DFT results

At the r2SCAN with HSE06 band edges level, Rb on Y's site in RbYO2 in R-3m (remark: further charges may be stable) shows a number of unpaired spins in charge state -1 of 1 and a number of unpaired spins in charge state -2 of 0.00. According to r2SCAN with HSE06 band edges, an oxygen antisite on the fluorine site (OF) in orthorhombic Mg$_2$(BO$_3$)F in No. 62 (remark: further charges may be stable) has a number of unpaired spins in charge state 0 of 1 and a number of unpaired spins in charge state -1 of 0.00. At the r2SCAN with HSE06 band edges level, the oxygen vacancy (VO) in ceria (CeO$_2$) (remark: further charges may be stable) shows a number of unpaired spins in charge state +2 of 0.00 and a number of unpaired spins in charge state +1 of 1. At the r2SCAN with HSE06 band edges level, the strontium vacancy (VSr) in double perovskite Sr$_2$YSbO$_6$ shows a number of unpaired spins in charge state +4 of 0.00, a number of unpaired spins in charge state +1 of 1, a number of unpaired spins in charge state 0 of 0.00, a number of unpaired spins in charge state -1 of 1 and a number of unpaired spins in charge state -2 of 0.00. At the r2SCAN with HSE06 band edges level, V on Al's site in α-Al2O3 in R-3c shows a number of unpaired spins in charge state +2 of 0.00, a number of unpaired spins in charge state +1 of 1, a number of unpaired spins in charge state 0 of 2 and a number of unpaired spins in charge state -1 of 3. At the r2SCAN with HSE06 band edges level, F on Te's site in Nb3Sb2Te5 in I-43m (site 12d at 0.25 0.5 0) (remark: further charges may be stable) shows a number of unpaired spins in charge state +1 of 0.00, a number of unpaired spins in charge state 0 of 1 and a number of unpaired spins in charge state -1 of 0.00. At the r2SCAN with HSE06 band edges level, interstitial O in Li5ReO6 in C2/m shows a number of unpaired spins in charge state +3 of 1, a number of unpaired spins in charge state +2 of 0.00, a number of unpaired spins in charge state +1 of 1 and a number of unpaired spins in charge state 0 of 0.00. At the r2SCAN with HSE06 band edges level, V on Be's site in wurtzite BeO in P63mc shows a number of unpaired spins in charge state +3 of 0.00, a number of unpaired spins in charge state +2 of 1, a number of unpaired spins in charge state +1 of 2, a number of unpaired spins in charge state 0 of 3, a number of unpaired spins in charge state -1 of 4 and a number of unpaired spins in charge state -2 of 5. According to r2SCAN with HSE06 band edges, Mo on Ta's site in Ta2Ni3S8 in Pbam (remark: further charges may be stable) has a number of unpaired spins in charge state +1 of 0.00 and a number of unpaired spins in charge state 0 of 1. At the r2SCAN with HSE06 band edges level, interstitial Se in zinc-blende BeSe in F-43m shows a number of unpaired spins in charge state +2 of 0.00, a number of unpaired spins in charge state +1 of 1 and a number of unpaired spins in charge state 0 of 0.00. At the r2SCAN+rVV10 with HSE06 band edges level, the molybdenum vacancy (VMo) in orthorhombic WMoS$_4$ in No. 38 (remark: further charges may be stable) shows a number of unpaired spins in charge state 0 of 0.00, a number of unpaired spins in charge state -1 of 1, a number of unpaired spins in charge state -2 of 2 and a number of unpaired spins in charge state -3 of 1. According to r2SCAN with HSE06 band edges, substitutional fluorine on the oxygen site (FO) in rhombohedral MgHgO$_2$ in No. 166 has a number of unpaired spins in charge state +1 of 0.00, a number of unpaired spins in charge state 0 of 1 and a number of unpaired spins in charge state -1 of 0.00.